Calculated properties

At the DFT (r2SCAN) level, Sc$_{3}$InO (Pm$\bar{3}$m, cubic) shows a lowest optical phonon frequency at Γ (imaginary shown as negative) of 152.7 cm-1.
At the MACE-MPA-0 (machine-learned potential) level, YNiHgGe$_{2}$ (I$\bar{4}$m2, tetragonal) (ε$_{biax}$ = +2.25% in the (001) plane, all other strains zero) shows a lowest optical phonon frequency at Γ (imaginary shown as negative) of -50.05 cm-1.
According to DFT (PBEsol), Cu2InGaO4 (Pnnm) has a lowest optical phonon frequency at Γ (imaginary shown as negative) of 42.69 cm-1.
At the DFT (r2SCAN) level, Sn$_{2}$CSi (R3m, rhombohedral) shows a lowest optical phonon frequency at Γ (imaginary shown as negative) of -64.24 cm-1.
At the PET-OMAD-S (machine-learned potential) level, MgPtCuPb (F$\bar{4}$3m, cubic) shows a lowest optical phonon frequency at Γ (imaginary shown as negative) of 57.32 cm-1.
At the r²SCAN+D3(BJ) level, InGaTe$_{2}$ (P3m1, trigonal) (biaxially strained by +2.4% in the (0001) plane) shows a lowest optical phonon frequency at Γ (imaginary shown as negative) of 17.10 cm-1.
At the PET-OMat-S (machine-learned potential) level, KRhF$_{6}$ (R$\bar{3}$, rhombohedral) (P = 20 GPa) shows a lowest optical phonon frequency at Γ (imaginary shown as negative) of 191.3 cm-1.
According to DFT (PBEsol), Sc$_{2}$Ni$_{2}$Zn (Immm, orthorhombic) has a lowest optical phonon frequency at Γ (imaginary shown as negative) of 120.7 cm-1, an electron-phonon coupling parameter of 0.291 and an average distance an electron travels between collisions at 300 K of 6.410 nm.
According to DFT (PBEsol), Rh2MnAl (P4/mmm) has a lowest optical phonon frequency at Γ (imaginary shown as negative) of 141.9 cm-1.
According to DFT (PBEsol), CuAlBr$_{4}$ (I$\bar{4}$, tetragonal) (lattice parameters set to CuAlCl$_{4}$ values) has a lowest optical phonon frequency at Γ (imaginary shown as negative) of 58.85 cm-1.
At the hybrid DFT (HSE06) level, Cd$_{3}$ZnTe$_{4}$ (Amm2, orthorhombic) (-1.5% strain applied along the [100] axis) shows a lowest optical phonon frequency at Γ (imaginary shown as negative) of 31.24 cm-1.
According to DFT (PBEsol), Mg3Ru2Ag (P4/mmm) has a lowest optical phonon frequency at Γ (imaginary shown as negative) of 94.83 cm-1.
According to DFT (PBEsol), YCuW2O8 (P-1) has a lowest optical phonon frequency at Γ (imaginary shown as negative) of 32.19 cm-1.
According to DFT (r2SCAN), BeZn$_{4}$S$_{5}$ (I$\bar{4}$m2, tetragonal) has a lowest optical phonon frequency at Γ (imaginary shown as negative) of 73.01 cm-1, a relative permittivity ε$_{r}$ (electronic contribution, averaged over directions) of 5.339, a polarization-averaged long-wavelength refractive index of 2.311 and a n$_{e}$ − n$_{o}$ of 0.014.
At the DFT (LDA) level, B20 NiSi (P2$_{1}$3, cubic) shows a lowest optical phonon frequency at Γ (imaginary shown as negative) of 116.6 cm-1.
According to PET-OMat-S (machine-learned potential), NiCu$_{4}$ (I4/m, tetragonal) has a lowest optical phonon frequency at Γ (imaginary shown as negative) of 162.2 cm-1.
At the DFT (PBEsol) level, SrMgIn$_{2}$ (Fm$\bar{3}$m, cubic) shows a lowest optical phonon frequency at Γ (imaginary shown as negative) of 76.20 cm-1.
At the hybrid DFT (HSE06) level, Nb$_{2}$Ni (Fmmm, orthorhombic) shows a lowest optical phonon frequency at Γ (imaginary shown as negative) of 131.9 cm-1.
According to DFT (PBEsol), Zn$_{8}$S$_{3}$Se$_{5}$ (R3m, rhombohedral) has a lowest optical phonon frequency at Γ (imaginary shown as negative) of 27.20 cm-1, an average lattice thermal conductivity at 300 K of 13.26 W m⁻¹ K⁻¹, an in-plane (⊥ c) lattice thermal conductivity at 300 K of 14.01 W m⁻¹ K⁻¹, a lattice thermal conductivity in the c direction at 300 K of 11.76 W m⁻¹ K⁻¹ and a Tr(κ$_{L}$)/3 at 300 K with zero isotopic mass variance of 13.75 W m⁻¹ K⁻¹.
According to SevenNet-l3i5 (machine-learned potential), Y6Al2C (Fm-3m) has a lowest optical phonon frequency at Γ (imaginary shown as negative) of -45.63 cm-1.
According to hybrid DFT (HSE06), LaTi$_{2}$InC (P4/mmm, tetragonal) (lattice parameters set to LaTi$_{2}$AlC values) (remark: doubtful) has a lowest optical phonon frequency at Γ (imaginary shown as negative) of -53.36 cm-1.
According to DFT (LDA), β-GaS has a lowest optical phonon frequency at Γ (imaginary shown as negative) of 27.85 cm-1.
At the PET-OMAD-S (machine-learned potential) level, Ti$_{2}$AuC MAX phase shows a lowest optical phonon frequency at Γ (imaginary shown as negative) of 55.59 cm-1.
According to DFT (PBEsol), KIrSe2 (P-3m1) has a lowest optical phonon frequency at Γ (imaginary shown as negative) of 95.99 cm-1.